| Crystal | Space group | Case | Theory | mid-gap defect formation energy in the most favourable chemical-potential limit [eV] | Defect formation energy at mid-gap on the lowest-energy site under the most favorable growth conditions [eV] |
|---|---|---|---|---|---|
| Ruddlesden-Popper Sr2TiO4 | I4/mmm | Sc on Ti's site | the study of a defect (r²SCAN, against HSE06's band edges, with one trapped carrier's self-interaction removed) | 0.04 | 0.04 |